First-principles data

* TeSe₂ (space group No. 148): r2SCAN magnetic moment 0.0 μB per atom
* NbHfMg₂N₄ (space group No. 10): r2SCAN magnitude of e²qQ/h at the Nb site 17.7 MHz, highest Nb NQR frequency 2.91 MHz